{"compound": "SmKSiSe4", "space_group": "P21", "method": "r2SCAN+rVV10", "cell volume [Å³]": 390.2, "number of atoms in the cell": 14}
{"compound": "Pd9Sn2Pb intermetallic", "space_group": "P-3m1", "method": "LDA", "cell volume V (12 atoms) [Å³]": 187.0, "volume per atom [Å³]": 15.58}